{"formula": "AlBN2", "sg": "P3m1", "xc": "PBE+D4", "volume of the conventional unit cell [Å³]": 32.95, "number of formula units Z": 1}